DFT results

ordered In0.5Sc0.5N [P-6m2] by HSE06 → volume of the conventional unit cell 56.08 Å³, number of atoms in the cell 4, volume per atom 14.02 Å³
Th2Te3F2 [R3m] by r2SCAN → unit cell volume (hexagonal axes) 581.3 Å³, number of formula units Z 3
MnWV4 [F-43m] by PBEsol → volume of the unit cell 320.6 Å³, number of atoms in the cell 24
HfWS2Te2 [P3m1] by BEEF-vdW → cell volume V 150.4 Å³, number of atoms in the cell 6